Formula & Space group & System & Theory & γ_surf [J/m^2] \\
\hline
InSiSe₃ & C2/m & (20-1) slab, Se termination above Se and In & r2SCAN+rVV10 & 0.17 \\
Mn4Al3 & I4/mmm & (001) surface, 10.4 Å film & GGA-PBEsol & 1.27 \\